Compound & Space group & Case & Theory & Result \\
\hline
CaLa₄Ag₅ intermetallic & P4/mmm, #123 & - & r2SCAN meta-GGA & Ca-3d N(E_F) per eV per Ca atom 0.48; La-5d N(E_F) per eV per La atom 1.12; La-4f N(E_F) per eV per La atom 0.12; Ag-4d N(E_F) per eV per Ag atom 0.064 \\
L12 CrNi₃ & - & uniaxial [001] strain of -1% & MEAM (force field) & strain-induced change in total energy 0.428 meV per atom; uniaxial stress (tension positive) -1.222 GPa \\